When CaRhO₆Br (P312, No. 149) (on the lattice of CaRhO6I) is calculated with GGA-PBEsol, the computed direct band gap is 0.522 eV.

We ran r2SCAN+rVV10 on Na₂SrHgBr₆ (R3, No. 146) and found that its energy above the convex hull is 56 meV/atom, its cohesion energy is 2.94 eV per atom, its ρ is 4.38 g/cc and its ΔE_f with SOC is -1.548 eV per atom.

When NbW2RuN4 (P3m1) is calculated with GGA-PBEsol, the elastic tensor component C33 is 620.3 GPa, the elastic tensor component C44 is 94.31 GPa, the Voigt-Reuss-Hill Poisson ratio ν_VRH is 0.318, the longitudinal sound speed in the polycrystalline material is 6.268 km/s, the polycrystalline shear wave velocity is 3.235 km/s and the Θ_D (elastic) is 498.3 K.

When electrons in the conduction band of V₂O₅ (C2/m, No. 12) is calculated with HSE06 + spin-orbit coupling, the thermopower S with 1e+18 carriers/cm³ at 900 K is -784 μV/K, the thermopower S with 1e+19 carriers/cm³ at 900 K is -586 μV/K, the thermopower S with 1e+20 carriers/cm³ at 900 K is -388 μV/K and the thermopower S with 1e+21 carriers/cm³ at 900 K is -193 μV/K.

We ran r²SCAN on LaPd₅ (P6/mmm, No. 191) (remark: without LO-TO splitting) and found that its maximum zone-center phonon frequency (no LO-TO splitting) is 263 1/cm.

When Zr₅Pt₃C (P6₃/mcm, No. 193) is calculated with r²SCAN, the E_form is -1.01 eV per atom.

When TlBa₂SbO₆ (Fm-3m, No. 225) is calculated with HSE06 + spin-orbit coupling, the Seebeck coefficient at zero doping and 900 K with 1/τ(E) ∝ DOS(E) is -530 μV/K.

We ran GGA-PBEsol on MnFeCo2Pd6 (P21/m) and found that its magnetization M is 1.27 Bohr magnetons per atom.